Values from experiment

## FeSb2O4 (schafarzikite, P42/mbc, Z = 4)
Measured results
conventional cell volume: 439.6 Å³

## LuGaZn2O5 ((1,2)-type, P63/mmc, Z = 2)
Measured results
conventional cell volume: 216.2 Å³